| Compound | Symmetry | Method | Result |
|---|---|---|---|
| PbB2O3F2 | P31m, no. 157 | r²SCAN | electron Frohlich coupling 4.23; electron polaron binding 225 meV; electron polaron mass 2.9 m_e; mean longitudinal polar phonon 50 meV |
| chalcopyrite zinc germanium phosphide | - | r²SCAN | electron Frohlich coupling 0.138; electron polaron binding 6.3 meV; electron polaron mass 0.38 m_e; hole Frohlich coupling 0.132; hole polaron binding 6.1 meV; mean longitudinal polar phonon 46 meV |